Calculated properties

ThMnCoSb2 (I4/mmm) by r2SCAN => energy by which the lowest altermagnetic ordering is favored over its best non-AM competitor 2.3 meV per magnetic atom, avg. altermagnetic splitting ΔE_avg 0.105 eV, maximal altermagnetic spin-splitting energy 0.72 eV, current spin polarization along the optimal direction 29 %